First-principles data

PBEsol+DMFT at 600 K with a fixed double counting run on AlFe₃Ir₄ [P3̄m1], double counting: fixed, kelvin: 600 finished: DMFT magnetic-ion character of the band-edge states (lesser of the two edge values, 0 if there is no gap or a broad band defines it) = 0.0 %
GW (G0W0@PBE) run on ordered AlAs₀.₅Sb₀.₅ [P4̄m2], -1% biaxial strain parallel to (001) finished: computed minimum vertical band gap = 1.402 eV